Computed values

| Formula | Symmetry | Case | Functional | Remark | Result | measured |
|---|---|---|---|---|---|---|
| BaCaZn$_{2}$Ge$_{2}$ (barium calcium zinc germanide) | P$\bar{3}$m1 | same cell size and shape as BaCaZn$_{2}$Sn$_{2}$ | DFT (r2SCAN) | - | lowest optical phonon at the zone centre (negative if imaginary) 47.51 cm⁻¹ | - |
| Na4Al3Si9O24Cl | P1 | - | DFT (r2SCAN) | - | energy above hull 10 meV/atom; cohesive energy 6.05 eV/atom; density 2.58 g/cm³ | Na4Al3Si9O24Cl (marialite, I4/m): density 2.566 g/cm³ (298 K, X-ray diffraction) |
| La2Pd4Zn3Al | P-4m2 | - | DFT (r2SCAN) | - | resistivity times mean free path along worst axis 28.2 ×10⁻¹⁶ Ω m² | - |
| Y2IrGa6 | C2/m | - | DFT (r2SCAN) | - | mean interband ε2 from 800 to 2500 nm 38 | - |
| intermetallic Ta$_{2}$Pd$_{3}$ | I4/mmm | - | SevenNet-l3i5 (machine-learned potential) | - | volume 16.3 Å³ per atom | - |
| intermetallic YZrGa$_{3}$ | Immm | - | DFT (r2SCAN) | - | bulk modulus 91 GPa | - |
| intermetallic Hf$_{3}$VMn$_{8}$ | P3m1 | - | DFT (r2SCAN) | - | states at the Fermi level per eV per atom of its element (Hf 5d) 0.42; states at the Fermi level per eV per atom of its element (V 3d) 0.54; states at the Fermi level per eV per atom of its element (Mn 3d) 0.32 | - |
| intermetallic LaCu$_{6}$Al$_{5}$ | Fddd | - | DFT (r2SCAN) | - | states at the Fermi level 0.20 per eV per atom | - |
| Cs$_{3}$KPb$_{4}$O$_{6}$ (cesium potassium lead oxide) | R3 | - | DFT (r2SCAN) | - | static dielectric constant 9.5 | - |
| Cu1 S1 Se1 | Pmn2$_{1}$ | - | DFT (r2SCAN) | - | interband ε2 (0.5 eV) 15; interband ε2 (0.75 eV) 17; interband ε2 (1 eV) 10; interband ε2 (1.25 eV) 5.9; interband ε2 (1.5 eV) 4.2; interband ε2 (2 eV) 2.5 | - |
| intermetallic Sc$_{2}$NiAl$_{8}$ | P4/mmm | (001) slab, terminated by ScAl over 2 Al and, on the other side, terminated by 2 Al over ScAl | DFT (r2SCAN) | - | mean surface energy 1.39 J/m²; mean tensile surface stress averaged over directions 1.9 N/m | - |
| La7FeBr12 | R-3 | - | r²SCAN+rVV10 shifted to the HSE06 gap | - | calculated onset above band gap 0.04 eV; onset of direct absorption at 10 per μm 0.77 eV; direct absorption at 589 nm 11 per μm; efficiency of an ideal solar cell 0.5 μm thick by direct absorption 19.3 % | - |
| Cd1 Hg2 Se2 Te1 | Cmc2$_{1}$ | - | r²SCAN + SOC | The undoped crystal's own electrons and holes change the coefficient by 10 μV/K or more up to 10¹⁹ per cm³ at 300 K, up to 10²⁰ at 600 K and up to 10²⁰ at 900 K, and the second set's often at heavier doping and lower temperature too. Those values, of which some even have their sign reversed, hang on the gap, and on giving electrons and holes the same relaxation time. r2SCAN usually makes a gap too narrow. HSE06 gives these bands a gap of 0.29 eV | undoped Seebeck coefficient with scattering by density of states (300 K) -51 μV/K; undoped Seebeck coefficient with scattering by density of states (600 K) -40 μV/K; undoped Seebeck coefficient with scattering by density of states (900 K) -37 μV/K | - |
| Ag2 Ge1 S4 Sb1 | Pmn2$_{1}$ | S-site N ($\mathrm{N_{S}}$) (site 2 of 3), on 1 of 16 sublattice sites | DFT (PBEsol) | doubtful: the cells may differ in a second way, such as a distortion that only some of them made, so their differences needn't come from the stated change | density of states within about 0.4 eV of the Fermi level 0.152 states/eV per atom | - |
| cubic CaSe(100) on an orthorhombic PbZrO$_{3}$(001) substrate | - | - | r²SCAN+rVV10 | - | work of separation 1.44 J/m²; shortest distance across 2.50 Å; interface dipole 0.911 eV | - |
| Ho$_{4}$Ir$_{7}$Ge$_{6}$ (holmium iridium germanide) | Im$\bar{3}$m | - | DFT (r2SCAN) | - | states at Fermi level with spin-orbit coupling 0.33 per eV per atom | - |
| intermetallic MnPdCuGa | F$\bar{4}$3m | - | DFT (r2SCAN) | - | volume 13.9 Å³ per atom | - |
| ThO$_{2}$ (thorium oxide) | Fm$\bar{3}$m | free carriers (electrons) | r²SCAN + SOC | - | Seebeck coefficient at 900 K (doping 1e+18 per cm³) -904 μV/K; Seebeck coefficient at 900 K (doping 1e+19 per cm³) -706 μV/K; Seebeck coefficient at 900 K (doping 1e+20 per cm³) -507 μV/K; Seebeck coefficient at 900 K (doping 1e+21 per cm³) -308 μV/K | - |
| MnGa2Al6 | P-62m | - | DFT (PBEsol) | - | lowest optical phonon at the zone centre (negative if imaginary) 87.40 cm⁻¹ | - |
| KTP-type RbTiO(PO$_{4}$) | - | Ti-site Nb ($\mathrm{Nb_{Ti}}$), 4a position with (x, y, z) = (0.13, 0.5, 0.57) | r²SCAN with HSE06 band edges | - | emission width at 300 K (hole capture at charge 0) 0.57 eV | - |
| Li$_{2}$FeW$_{2}$O$_{8}$ (lithium iron tungsten oxide) | P$\bar{1}$ | - | r²SCAN+U | - | electron density of states mass 6.8 m_e; effective density of conduction states at 300 K 4.5e+20 per cm³; distance to the next conduction band of its spin 0.06 eV; hole density of states mass 24 m_e; effective density of valence states at 300 K 2.9e+21 per cm³; distance to the next valence band of its spin 1.10 eV | - |
| intermetallic Pt$_{15}$Zn$_{4}$Sn | P4/mmm | - | DFT (r2SCAN) | - | reflectance (450 nm) 62 %; reflectance (550 nm) 64 %; reflectance (633 nm) 64 %; reflectance (650 nm) 64 % | - |
| intermetallic Mg$_{4}$Pd$_{2}$InGa | P$\bar{6}$m2 | - | DFT (r2SCAN) | - | bulk modulus 77 GPa | - |
| SmEr$_{3}$S$_{6}$ (samarium erbium sulfide) | P2$_{1}$/m | - | DFT (r2SCAN) | - | electron Frohlich coupling 1.56; electron polaron binding 59 meV; electron polaron mass 0.97 m_e; hole Frohlich coupling 1.67; hole polaron binding 64 meV; hole polaron mass 1.1 m_e | - |